DFT results

[r2SCAN+rVV10] trippkeite copper(II) metaarsenite (remark: with HSE06's ε∞): highest phonon frequency as q → 0 including the nonanalytic term = 785 1/cm
[PBE0] spinel zinc gallate (Fd3̄m): highest phonon frequency as q → 0 including the nonanalytic term = 718 1/cm
[revPBE+D3] portlandite (calcium hydroxide): highest phonon frequency as q → 0 including the nonanalytic term = 3731 1/cm